Formula, Space group, Method, Result
Sc4Pb5Ge3, Cm, DFT (PBEsol), cell volume (24 atoms) 540.0 Å³
rhombohedral Hg2Li2PSb, #160, TM, volume of the conventional unit cell (hexagonal axes) 384.8 Å³; number of formula units Z 3